We ran PET-OMAD-S (machine-learned potential) on GaYN2 [P-4m2] and found that its lowest optical phonon at the zone centre (negative if imaginary) is 159.3 cm⁻¹. We ran Vashishta (force field) on zinc-blende InP [F-43m] (+2.4% biaxial strain in the (001) plane) and found that its lowest optical phonon at the zone centre (negative if imaginary) is 300.6 cm⁻¹. When TiTaB2 [P4/mmm] is calculated with MACE-MPA-0 (machine-learned potential), the lowest optical phonon at the zone centre (negative if imaginary) is 167.4 cm⁻¹. When Pb₂MgS₂Se [I4/mmm, tetragonal] is calculated with PBEsol, the lowest optical phonon at the zone centre (negative if imaginary) is 36.60 cm⁻¹. When GeCoSi [F4̄3m, cubic] is calculated with PET-OMat-S (machine-learned potential), the lowest optical phonon at the zone centre (negative if imaginary) is 231.2 cm⁻¹. We ran PBEsol on TiNbSi [P3m1] and found that its lowest optical phonon at the zone centre (negative if imaginary) is 190.3 cm⁻¹. When AlRuWTi [F4̄3m, cubic] is calculated with r2SCAN, the lowest optical phonon at the zone centre (negative if imaginary) is 134.0 cm⁻¹. When Al₂MgSe₄ [Fd3̄m, cubic] is calculated with PBEsol, the lowest optical phonon at the zone centre (negative if imaginary) is 81.75 cm⁻¹, the mean electronic relative permittivity is 6.946, the mean lattice thermal conductivity at 300 K is 6.949 W/(m K), the mean lattice thermal conductivity at 300 K with a single isotope of each element is 7.098 W/(m K), the long-wavelength refractive index (mean over directions) is 2.635 and the birefringence (extraordinary less ordinary index) is 0.000. We ran PBEsol on HfCl₂ (hafnium dichloride) [Fm3̄m, cubic] and found that its lowest optical phonon at the zone centre (negative if imaginary) is 129.7 cm⁻¹. When WGeSi [Fdd2, orthorhombic] is calculated with PET-OMat-S (machine-learned potential), the lowest optical phonon at the zone centre (negative if imaginary) is 119.6 cm⁻¹. We ran PBE on Sc₂C (discandium carbide) [P3̄m1, trigonal] and found that its lowest optical phonon at the zone centre (negative if imaginary) is 204.3 cm⁻¹. We ran rev-vdW-DF2 on SnKP [P6₃mc, hexagonal] (on the lattice of KSnAs) and found that its lowest optical phonon at the zone centre (negative if imaginary) is 36.86 cm⁻¹. We ran PBEsol on ZnNaAs [P4/nmm, tetragonal] (-2.25% biaxial strain in the (001) plane) and found that its lowest optical phonon at the zone centre (negative if imaginary) is 71.08 cm⁻¹, its mean lattice thermal conductivity at 300 K is 2.970 W/(m K), its lattice thermal conductivity across the c axis at 300 K is 3.615 W/(m K), its lattice thermal conductivity along the c axis at 300 K is 1.681 W/(m K) and its mean lattice thermal conductivity at 300 K with a single isotope of each element is 2.985 W/(m K). When HfTaSi [Pnma] is calculated with PET-OMat-S (machine-learned potential), the lowest optical phonon at the zone centre (negative if imaginary) is 86.49 cm⁻¹. We ran PBEsol on wurtzite GaN [P63mc] (at 12 GPa) and found that its lowest optical phonon at the zone centre (negative if imaginary) is 131.4 cm⁻¹, its mean lattice thermal conductivity at 300 K is 295.4 W/(m K), its lattice thermal conductivity across the c axis at 300 K is 297.8 W/(m K), its lattice thermal conductivity along the c axis at 300 K is 290.6 W/(m K) and its mean lattice thermal conductivity at 300 K with a single isotope of each element is 389.4 W/(m K). Experiment gives GaN (P63mc) a thermal conductivity of 2 W/(cm K) (single crystal, 1e+18 carriers per cm³, in the basal plane, 298 K, n-type, laser flash) and a thermal conductivity of 2 W/(cm K) (single crystal, 1e+18 carriers per cm³, along c, 298 K, n-type, laser flash). Experiment gives GaN (wurtzite, P63mc) at ambient pressure a thermal conductivity of 2 W/(cm K). When CsAu (cesium auride) [Pm3̄m, cubic] (-3.6% uniaxial strain along [001]) is calculated with PBEsol, the lowest optical phonon at the zone centre (negative if imaginary) is 60.50 cm⁻¹. We ran SevenNet-l3i5 (machine-learned potential) on VZrC [R3m, rhombohedral] and found that its lowest optical phonon at the zone centre (negative if imaginary) is 179.4 cm⁻¹. We ran r2SCAN on TaSiC₂ [R3m, rhombohedral] and found that its lowest optical phonon at the zone centre (negative if imaginary) is 152.6 cm⁻¹. We ran r2SCAN on NiRuSi₄ [P4/mmm, tetragonal] and found that its lowest optical phonon at the zone centre (negative if imaginary) is 133.8 cm⁻¹. We ran PET-OMat-S+D3(BJ) (machine-learned potential) on 2H-tin disulfide (at 3 GPa) and found that its lowest optical phonon at the zone centre (negative if imaginary) is 211.7 cm⁻¹. When alpha-boron suboxide (-2% biaxial strain in the (0001) plane) is calculated with PBEsol, the lowest optical phonon at the zone centre (negative if imaginary) is 372.1 cm⁻¹, the mean lattice thermal conductivity at 300 K is 274.1 W/(m K), the lattice thermal conductivity across the c axis at 300 K is 305.6 W/(m K), the lattice thermal conductivity along the c axis at 300 K is 211.2 W/(m K) and the mean lattice thermal conductivity at 300 K with a single isotope of each element is 315.2 W/(m K). We ran PBEsol on roquesite (copper indium sulfide) and found that its lowest optical phonon at the zone centre (negative if imaginary) is 72.32 cm⁻¹. When Cu₂Ca [I4/mmm, tetragonal] is calculated with PET-MAD-S 1.6 (machine-learned potential), the lowest optical phonon at the zone centre (negative if imaginary) is 132.5 cm⁻¹. We ran PET-OMat-S (machine-learned potential) on Ru₃TaTi₂ [P4/mmm, tetragonal] and found that its lowest optical phonon at the zone centre (negative if imaginary) is 92.36 cm⁻¹. We ran PBEsol on Mo₂WNb [Fm3̄m, cubic] and found that its lowest optical phonon at the zone centre (negative if imaginary) is 187.9 cm⁻¹ and its electrons' mean free path at 300 K is 16.13 nm. We ran PBEsol on Zn₂MgO₃ [I4̄m2, tetragonal] and found that its lowest optical phonon at the zone centre (negative if imaginary) is 113.0 cm⁻¹, its mean lattice thermal conductivity at 300 K is 31.02 W/(m K), its lattice thermal conductivity across the c axis at 300 K is 34.42 W/(m K) and its mean lattice thermal conductivity at 300 K with a single isotope of each element is 33.42 W/(m K). When TiRuAgAl [I-4m2] is calculated with PET-MAD-S 1.6 (machine-learned potential), the lowest optical phonon at the zone centre (negative if imaginary) is 137.1 cm⁻¹. We ran PET-OMat-S+D3(BJ) (machine-learned potential) on half-Heusler CoTiAs and found that its lowest optical phonon at the zone centre (negative if imaginary) is 261.7 cm⁻¹, its mean lattice thermal conductivity at 300 K is 31.79 W/(m K) and its mean lattice thermal conductivity at 300 K with a single isotope of each element is 32.48 W/(m K). When In4Al2P3Sb3 [P3m1] is calculated with PET-OMat-S (machine-learned potential), the lowest optical phonon at the zone centre (negative if imaginary) is 27.32 cm⁻¹. When A7 antimony (+2% biaxial strain in the (0001) plane, other dimensions held) is calculated with PBEsol, the lowest optical phonon at the zone centre (negative if imaginary) is 87.07 cm⁻¹. We ran PET-OMAD-S (machine-learned potential) on CuLi₂P [P6₃/mmc, hexagonal] and found that its lowest optical phonon at the zone centre (negative if imaginary) is -92.20 cm⁻¹. When rock salt calcium sulfide [Fm3̄m, cubic] (-0.8% biaxial strain in the (111) plane) is calculated with PBEsol, the lowest optical phonon at the zone centre (negative if imaginary) is 235.9 cm⁻¹, the mean lattice thermal conductivity at 300 K is 29.91 W/(m K), the lattice thermal conductivity across the c axis at 300 K is 29.88 W/(m K), the lattice thermal conductivity along the c axis at 300 K is 29.98 W/(m K) and the mean lattice thermal conductivity at 300 K with a single isotope of each element is 32.17 W/(m K).